Q: What does r²SCAN+U+rVV10 give for the sodium vanadium bromide Na3VBr6 in #5?
A: The minimum V–Br interatomic distance is 2.56 Å and the minimum Na–Br interatomic distance is 2.87 Å.

Q: What does r²SCAN+rVV10 shifted to the HSE06 gap give for Rb2Ce2MgS6 in C2/m?
A: The n(0) is 2.24, the optical dielectric constant is 5.02, the refractive index at 589 nm is 2.47, the birefringence Δn at long wavelengths is 0.244, the double refraction for 589 nm light is 0.390 and the optical absorption edge at 1 μm⁻¹ (direct transitions only) is 2.65 eV.

Task: estimate the r²SCAN+rVV10 result for a film of zircon-type NbBO4(100) on cubic ZrO2(111).
Answer: work of interfacial separation 1.14 J m⁻², minimum interfacial distance 1.99 Å and dipole potential step across the interface 0.80 eV

Task: estimate the r2SCAN result for the iron germanide Fe5Ge in #65.
Answer: unscreened free-carrier plasma energy ħω_p 5.14 eV, minimum unscreened plasma energy over polarizations 5.05 eV, lowest plasmon energy ħω_pl 17.83 eV, plasmonic quality factor −ε_1/ε_2 at 633 nm 0.22, total solar absorptance of an opaque surface 38 % and daylight transmittance of a 10 nm film 26 %

Task: estimate the PBEsol result for intermetallic TaZn2Tl in #123.
Answer: R at 589 nm 53.66 %, refractive index at 589 nm 3.874, extinction coefficient κ (λ = 589 nm) 3.112, refractive index at 193 nm 1.146 and extinction coefficient κ (λ = 193 nm) 3.122

Task: estimate the HISS+SOC result for TiS2 in I41/amd.
Answer: calculated maximum bandgap in the neighbourhood of the Fermi energy 0.529 eV and calculated HOMO-LUMO gap 0.529 eV
Experimentally, TiS2 (P-3m1) has a band gap of 0.2 eV (approximate, degenerate semiconductor).

Task: estimate the HSE06 result for Ag2Y2TeSSe2 in #8.
Answer: calculated band gap E_g 1.59 eV

Task: estimate the DD-RSH-CAM result for interstitial H in alpha-quartz-type GaAsO4 in P3121 (remark: further charges may be stable).
Answer: transition level ε(0/+) measured from the VBM 6.48 eV, transition level ε(0/+) measured down from the CBM 1.47 eV, transition level ε(-/0) measured from the VBM 6.77 eV and transition level ε(-/0) measured down from the CBM 1.18 eV

Q: What does HSE06 with spin–orbit coupling give for Cd2TeSe in P3m1?
A: The S (undoped, 600 K) is -389 uV/K and the S (undoped, 900 K) is -286 uV/K.

Task: estimate the optB86b-vdW result for TaCo4Si5 in P4/mmm.
Answer: mean density of states in a window of roughly ±0.2 eV centred on E_F 0.643 states/eV per atom

Task: estimate the PBEsol+DMFT result for an intermetallic RuCoCu2(110) slab in #123 (5.3 Å thick).
Answer: largest lasting magnetic moment of any d shell in the paramagnetic regime 1.726 Bohr magnetons and largest unscreened (instantaneous) d-shell local moment 1.889 Bohr magnetons

Q: What does r2SCAN give for the bismuth indium tin oxide BiInSnO6 in #102?
A: The formation energy relative to the convex hull is 26 meV per atom, the cohesive energy is 4.27 eV/atom, the density ρ is 7.70 g/cm³ and the ΔE_f with SOC is -1.434 eV/atom.

Q: What does r2SCAN give for intermetallic CoAuSn2 in #164?
A: The magnitude of m_s(Co) with SOC is 0.66 Bohr magnetons.

Q: What does MEAM (force field) give for intermetallic Fe3CoNi8 in #65 ((001) in-plane biaxial strain of +0.5%)?
A: The energy difference ΔE with respect to the unstrained lattice is 0.522 meV per atom and the mean in-plane stress σ_∥ (positive = tensile) is 1.478 GPa.

Q: What does r²SCAN+U give for the actinium molybdenum oxide AcMoO4 in #88?
A: The calculated band gap E_g is 1.41 eV.

Task: estimate the r2SCAN result for the lanthanum vanadium sulfide LaVS3 in #62.
Answer: shear modulus 52.9 GPa, Young's modulus 133 GPa, Poisson's ratio 0.25, density ρ 4.77 g/cm³, bulk modulus B 90.0 GPa and universal anisotropy index A^U 0.15

Task: estimate the r2SCAN result for intermetallic Fe2CrAl in #225.
Answer: C_abs/V of a small sphere in water (400–700 nm) 12 μm²/μm³ and C_abs/V of a small sphere in water (700–1350 nm) 4.1 μm²/μm³

Task: estimate the r2SCAN result for Sr2H3I in #164 (T = 300 K).
Answer: lattice thermal conductivity κ_L in the a direction 2.0 W m⁻¹ K⁻¹, κ_L along b 2.0 W m⁻¹ K⁻¹ and lattice thermal conductivity κ_l in the c direction 2.0 W m⁻¹ K⁻¹

Q: What does r2SCAN give for intermetallic Y3Mg3PdCu2 in #189?
A: The ε″ (interband, 3 eV) is 8.0 and the ε″ (interband, 5 eV) is 6.5.

Q: What does r2SCAN give for Cu2CaSiS4 in #121 (remark: signs depend on the cell's orientation)?
A: The electrooptic constant r41 is 1.88 pm/V and the electrooptic constant r63 is 0.93 pm/V.

Q: What does PBEsol give for In3BN4 in #186?
A: The calculated maximum bandgap in the neighbourhood of the Fermi energy is 0.206 eV.

Task: estimate the HSE06 result for substitutional silicon in cubic diamond (C) (remark: shallow levels aren't counted).
Answer: only thermodynamically stable charge state 0 e

Task: estimate the r²SCAN+rVV10 result for the francium copper chloride FrCuCl3 in #15.
Answer: average atomic basin volume of francium from Bader analysis 40.1 Å³, average atomic basin volume of copper from Bader analysis 10.6 Å³ and average atomic basin volume of chlorine from Bader analysis 28.5 Å³

Task: estimate the r²SCAN+U result for K2UBrCl6 in P1.
Answer: density of states effective mass for electrons 5.9 m_e, conduction-band effective DOS at 300 K 3.6e+20 cm^-3, energy separation to the next conduction band of the same spin 0.01 eV, energy distance to the bottom of the conduction band of opposite spin 0.51 eV, m_h* (DOS) 16 m_e and effective density of states in the valence band at 300 K 1.6e+21 cm^-3

Q: What does PBEsol+DMFT give for intermetallic NiAg3 in #129?
A: The largest lasting magnetic moment of any d shell in the paramagnetic regime is 0.342 Bohr magnetons, the largest unscreened (instantaneous) d-shell local moment is 1.016 Bohr magnetons and the quasiparticle mass enhancement is 1.993.

Q: What does r²SCAN+rVV10 give for C14H28MnN2O12S2 in P-1?
A: The formation energy relative to the convex hull is 114 meV per atom, the cohesive energy is 4.46 eV/atom and the density ρ is 1.65 g/cm³.

Task: estimate the r2SCAN result for the lutetium manganese gallium silicide Lu3Mn3Ga2Si in #189 (remark: metallic, and in good metals electrons carry most of the heat).
Answer: Pugh's ductility index (B/G) 1.32, longitudinal acoustic velocity 4.43 km s⁻¹, transverse sound velocity 2.72 km s⁻¹, average acoustic velocity 3.00 km s⁻¹, Θ_D 336 K and κ_L,min 0.78 W m⁻¹ K⁻¹

Task: estimate the r²SCAN+rVV10 result for Ag(111) on HfO2(111) (baddeleyite structure) (remark: this method failed a lab check: a work of adhesion's change between two substrates).
Answer: work of separation (WoS) 0.690 J m⁻², metal–substrate work of adhesion W_a (not exceeding 2σ_metal) 0.693 J m⁻² and θ_c 116 °

Task: estimate the r2SCAN result for TiAl3 in I4/mmm.
Answer: relative volume increase due to zero-point motion 0.67 % of volume, equilibrium volume at 300 K 15.78 Å3/atom, ρ(300 K) 3.39 g/cm³, static bulk modulus B_0 115 GPa, bulk modulus at 0 K 113 GPa and bulk modulus at 300 K 111 GPa
As measured, TiAl3 (D0_22, I4/mmm) has a density of 3.369 g/cm³. As measured, TiAl3 (tI8, I4/mmm) has a bulk modulus of 105.6 GPa (polycrystal, average of single-crystal constants).

Q: What does PBEsol give for TiMoAgAl in Pmmm?
A: The bulk elastic modulus is 163 GPa.

Task: estimate the r2SCAN result for the lanthanum hafnium oxide La2HfO5 in #15.
Answer: root-mean-square displacement of La along one axis at 0 K 0.033 Å, root-mean-square displacement of Hf along one axis at 0 K 0.028 Å and root-mean-square displacement of O along one axis at 0 K 0.059 Å

Task: estimate the PET-MAD-S 1.6 (machine-learned potential) result for the francium potassium lutetium iodide Fr2KLuI6 in #225.
Answer: cell volume per atom 50.6 Å3/atom